DFT results

| formula | symmetry | method | remark | result |
|---|---|---|---|---|
| dithallium oxide (Tl2O) | P63/mmc | HSE06+D3 | - | unit cell volume 131.0 Å³; number of formula units Z 2 |
| SnBa4 | I4/m | GGA-PBEsol | - | unit cell volume 491.6 Å³; number of atoms in the cell 10; volume per atom 49.16 Å³ |
| MoNb3S8 | R3m | vdW-DF3-opt2 | - | unit cell volume (hexagonal axes) 670.4 Å³; number of atoms in the cell 36 |
| HfLiON | Pmmn | r²SCAN+D4 | - | unit cell volume (Z = 2) 84.88 Å³; volume per atom 10.61 Å³ |
| strontium aluminum niobate (Sr2AlNbO6) | I4/m | r²SCAN | doubtful | unit cell volume (20 atoms) 236.3 Å³ |
| TiHfCrO7 | R-3m | r²SCAN+rVV10 | - | unit cell volume (hexagonal axes) 847.2 Å³; number of atoms in the cell 60 |
| Mg2PbS3 | P-3m1 | GGA-PBEsol | - | unit cell volume (6 atoms) 120.6 Å³ |
| Ge3SnTi2O9 | P4/mmm | GGA-PBE | - | unit cell volume (15 atoms) 183.5 Å³; volume per atom 12.23 Å³ |
| Au3Mg2Ca | P4/mmm | rMS-RPBEl | - | unit cell volume (Z = 1) 119.1 Å³ |
| MoTa3 | Cmmm | r²SCAN | - | unit cell volume 277.5 Å³; number of atoms in the cell 16 |
| Mo3Cs2As3 | P-6m2 | r²SCAN+rVV10 | - | unit cell volume (Z = 2) 444.3 Å³ |
| Ga2Mg4Ac | Cmmm | r²SCAN | - | unit cell volume 333.3 Å³; number of formula units Z 2 |